Within r2SCAN, Cu4 Ti1 Zr1 (P4/mmm, no. 123) is found to have a K_0 of 142 GPa.
Within r2SCAN, La3 Rh1 Sn1 (Pnma, no. 62) is found to have a K_0 of 48 GPa.
Ir1 Si5 Ti2 (C222, no. 21) was studied in PBEsol, where its K_0 equals 171 GPa.
ScAgZn2 (Fm-3m) was studied in LDA, where its K_0 equals 116 GPa.
C4 Mo1 Ta2 W1 (Amm2, no. 38) was studied in PET-OMat-S (machine-learned potential), where its K_0 equals 315 GPa.
Within r2SCAN+rVV10, C12H10Br4Hg2N4 (P-1) is found to have a K_0 of 13 GPa.
N3 Sc1 Zr2 (P63mc, no. 186) was studied in PBEsol, where its K_0 equals 247 GPa.
Within r2SCAN+rVV10, mercury telluride (Pnma, no. 62) is found to have a K_0 of 22 GPa. As measured, HgTe (4-coordinated) has a bulk modulus of 42.3 GPa.
Cl1 Dy1 H2 O2 (P21/m, no. 11) was studied in r2SCAN+rVV10, where its K_0 equals 57 GPa.
Ga2 Ir2 La1 Y1 (P-3m1, no. 164) was studied in r2SCAN, where its K_0 equals 110 GPa.
Within r2SCAN, Au2 Sb1 Sc1 (P4/mmm, no. 123) is found to have a K_0 of 104 GPa.
AuBe (P213) was studied in r2SCAN, where its K_0 equals 160 GPa.
Within PBE+U, pyrite-type nickel disulfide (Pa-3, no. 205) is found to have a K_0 of 76 GPa. Measurements on NiS2 (Pa-3) find a bulk modulus of 109 GPa (vaesite, isothermal, linear P-V fit to 4 GPa, static compression).
Within HSE06, C1 Ga1 Ti3 (Cmcm, no. 63) is found to have a K_0 of 164 GPa.
Ca2Zn7Al (P-4m2) was studied in PBEsol, where its K_0 equals 65 GPa.
Within r2SCAN+U, ScHfWO6 (P42nm) is found to have a K_0 of 221 GPa.